DFT results

Compound & Space group & Case & Method & Result \\
\hline
CdBeS2 & I-42d & temperature: 300, mass of: Cd, mass: 200.6 & Boltzmann equation in r2SCAN, with Cd's mass set to 200.6 & coherence fraction κ$_{C}$/(κ$_{P}$ + κ$_{C}$) at 300 K from r2SCAN BTE calculations with one element's mass modified 1.81 %; four-phonon scattering fraction for heat-carrying modes at 300 K from the Boltzmann transport equation with r2SCAN and an altered atomic mass for one element 9.6 %; phonon mean free path at 50% cumulative lattice thermal conductivity at 300 K (BTE, r2SCAN, one element's mass changed) 213.3 nm; lattice thermal conductivity along the a axis at 300 K from the Boltzmann transport equation in r2SCAN with the atomic mass of one element changed 8.19 W/mK; κ$_{l}$,b (300 K, BTE, r2SCAN, mass substitution on one element) 8.19 W/mK; κ$_{ph}$ ∥ c (300 K, phonon BTE, DFT-r2SCAN, modified mass for one element) 5.86 W/mK \\
Cl$_{6}$KRbTc & P-31c, trigonal & - & r2SCAN+rVV10 & conduction-band effective mass 28.00 m_0 \\